Computed values

compound & space group & functional & states at the Fermi level per eV per atom of its element (Ta 5d) & states at the Fermi level per eV per atom of its element (Mo 4d) & states at the Fermi level per eV per atom of its element (Ni 3d) \\
\hline
TaMoNi14 & P4/mmm & r²SCAN & 0.21 & 0.77 & 1.01 \\